Calculated properties

We ran r2SCAN on GaPd₂ in I4/mmm, #139 and found that its net magnetization is 0.00 μ_B/atom.

We ran r2SCAN+rVV10 on Hg₂Sb₂Te₃ in R3̄m, #166 and found that its net magnetization is 0.00 μ_B/atom.

When Zr3Cu4Si4 in Immm is calculated with r2SCAN, the net magnetization is 0.00 μ_B/atom.

We ran r2SCAN+rVV10 on BaFLiTe in P4/nmm, #129 and found that its net magnetization is 0.00 μ_B/atom.

When B₄CCl₆O in R3m, #160 is calculated with HSE06+D3, the net magnetization is 0.00 μ_B/atom.

When CoNi₂Sc₂Si₅ in Ibam, #72 is calculated with r2SCAN, the net magnetization is 0.00 μ_B/atom.

When GePPt in P2₁/c, #14 is calculated with r2SCAN, the net magnetization is 0.00 μ_B/atom.

We ran PBE on double perovskite FeLa₂MnO₆ in P2₁/c, #14 and found that its net magnetization is 0.70 μ_B/atom.

When CuZnFe4O8 in Cm is calculated with r2SCAN+U, the net magnetization is 0.00 μ_B/atom. In experiments on Cu0.5Zn0.5Fe2O4 (alloy, Fd-3m), the saturation moment per atom is 0.671 μB.

We ran PBE on Rb2SnO2 in P212121 and found that its net magnetization is 0.00 μ_B/atom.

When AuGeLaPdSn in P4/nmm, #129 is calculated with PBE, the net magnetization is 0.00 μ_B/atom.

We ran r2SCAN+D4 on H₄Lu₂O₅ in P2₁, #4 and found that its net magnetization is 0.00 μ_B/atom.

When ClCrPbS₂ in Pnma, #62 is calculated with PBE, the net magnetization is 0.60 μ_B/atom.

When BC₃Lu₃ in P4/mmm, #123 is calculated with r2SCAN+rVV10, the net magnetization is 0.00 μ_B/atom.

We ran r2SCAN+rVV10 on Ca₂InSbSr₂ in P2₁/m, #11 and found that its net magnetization is 0.00 μ_B/atom.

When IK₂NO₂ in Cm, #8 is calculated with r2SCAN, the net magnetization is 0.00 μ_B/atom.